Q: What does r²SCAN+rVV10 give for Bi₄Pt₃Ce₃ [I-43d]?
A: The density ρ is 12.37 g/cm³.

Q: What does r2SCAN give for In₃Zn₂CuLu₃ [P-62m]?
A: The density ρ is 9.55 g/cm³, the cohesive energy (E_coh) is 3.48 eV/atom and the Fermi-level density of states is 0.36 per eV per atom.

Q: What does r²SCAN+U+rVV10 give for CsFeO2 [Pna21]?
A: The density ρ is 4.95 g/cm³.

Task: estimate the r2SCAN result for Pt₃Tc [Pm-3m].
Answer: density ρ 18.49 g/cm³, cohesive energy (E_coh) 5.87 eV/atom and Fermi-level density of states 0.87 per eV per atom